Calculated properties

(111)-oriented cubic Sc$_{6}$In$_{2}$N surface (space group Fm$\bar{3}$m, #225) / r2SCAN / work function: 3.90 eV
(100)-oriented tetragonal RuTaO$_{4}$ surface (space group I4$_{1}$md, #109) / r2SCAN / work function: 5.43 eV
(10$\bar{1}$0)-oriented O1-LiTiS$_{2}$ surface / r2SCAN / work function: 4.63 eV
(001)-oriented tetragonal LaZr$_{8}$ surface (space group I4/mmm, #139), 9.0-Å-thick slab / LDA / work function: 3.81 eV
RuIr2B2 (space group P63/mmc), (10-10) surface / r2SCAN / work function: 5.09 eV
Co$_{2}$Se$_{3}$, (0001)-oriented slab, roughly 10 Å in thickness, outermost Co sites occupied by Fe / HSE06 (remark: doubtful: the cells may differ in a second way, such as a distortion that only some of them made, so their differences needn't come from the stated change) / work function: 5.85 eV
(11$\bar{2}$1)-oriented hexagonal UNiGa surface (space group P$\bar{6}$2m, #189), terminated by Ga over Ni / r2SCAN / work function: 3.75 eV
(10$\bar{1}$0)-oriented rhombohedral TaW$_{6}$ surface (space group R$\bar{3}$, #148), 10.3-Å-thick slab / HSE06 / work function: 4.62 eV
(001)-oriented monoclinic MnAl$_{4}$ surface (space group Cm, #8), terminated by Mn over 2 Al / r2SCAN / work function: 4.09 eV
(110)-oriented tetragonal Fe$_{5}$CoNi$_{4}$ surface (space group P4/mmm, #123), 5.2-Å-thick slab / PBEsol / work function: 4.79 eV
Ta$_{2}$Te$_{3}$, free-standing 2D crystal / r2SCAN / work function: 4.78 eV
YFe2B2 (space group I4/mmm), (101) surface, ending in half a plane of Y over Fe / r2SCAN / work function: 3.20 eV